r2SCAN gives orthorhombic intermetallic Y2IrPtAl4 in Amm2 an Al 3p PDOS per atom integrated over occupied states of 2.2 and an E<sub>F</sub>-referenced center of mass of the occupied Al 3p partial DOS of -3.05 eV.